Calculated properties

Calculations on Co1 Dy1 Si1 (P4/nmm, tetragonal) with PBEsol+DMFT yield a linear specific heat coefficient γ of 9.570 mJ/(mol K²).